When Rb4U3SnS12 [No. 229] is calculated with r2SCAN+SOC, the r2SCAN gap with the coupling is 0.15 eV.
When CsAgHgS2 [Cmme] is calculated with r2SCAN+SOC, the r2SCAN gap with the coupling is 1.71 eV.
We ran r2SCAN+SOC on CsTlCdCl6 [No. 149] and found that its r2SCAN gap with the coupling is 2.92 eV.
We ran r2SCAN+SOC on K5ClF4 [R-3m] and found that its r2SCAN gap with the coupling is 5.18 eV.
When Na4In3AsS8 [R-3m] is calculated with r2SCAN+SOC, the r2SCAN gap with the coupling is 1.75 eV.
When ZnHfN2 [No. 156] is calculated with r2SCAN+SOC, the r2SCAN gap with the coupling is 2.60 eV.
We ran r2SCAN+SOC on K2NaBiO4 [No. 82] and found that its r2SCAN gap with the coupling is 2.20 eV.
We ran r2SCAN+SOC on trigonal K3NaCr2O8 and found that its r2SCAN gap with the coupling is 3.32 eV.
We ran r2SCAN+SOC on La2AgInSe5 [Pnma] and found that its r2SCAN gap with the coupling is 1.13 eV.
When GePS [No. 52] is calculated with r2SCAN+SOC, the r2SCAN gap with the coupling is 1.95 eV.
When CsTc3Se4Br2 [No. 14] is calculated with r2SCAN+SOC, the r2SCAN gap with the coupling is 1.11 eV.